Within r²SCAN+rVV10 with independent particles and HSE06's gap, ZrI3 [Pmmn] is found to have a polarization anisotropy of the absorption onset of 0.31 eV, an independent-particle electronic dielectric constant of 7.31, a maximum theoretical power conversion efficiency (PCE) of a solar absorber layer 30 nm thick of 8.6 % and an α at λ = 589 nm of 14.32 per μm.
Within r²SCAN with independent particles and HSE06's gap, chalcopyrite CdGeP2 [I-42d] is found to have a polarization anisotropy of the absorption onset of 0.22 eV and an independent-particle electronic dielectric constant of 10.05. In the lab, CdGeP2 (I-42d) shows an electronic permittivity of 9.85 (chalcopyrite).
CuNbO3F [P-1] was studied in r²SCAN+U with independent particles and r²SCAN+U's gap, where its polarization anisotropy of the absorption onset equals 0.32 eV, its independent-particle electronic dielectric constant equals 4.55, its α at λ = 589 nm equals 0.00 per μm and its maximum theoretical power conversion efficiency (PCE) of a solar absorber layer 50 nm thick equals 3.6 %.
wurtzite ZnO [P63mc] was studied in r²SCAN with independent particles and HSE06's gap, where its polarization anisotropy of the absorption onset equals 0.09 eV, its independent-particle electronic dielectric constant equals 3.78, its maximum theoretical power conversion efficiency (PCE) of a solar absorber layer 500 nm thick equals 11.9 % and its α at λ = 589 nm equals 0.00 per μm. In the lab, it shows an electronic permittivity of 3.73 (wurtzite, 300 K, square of refractive index).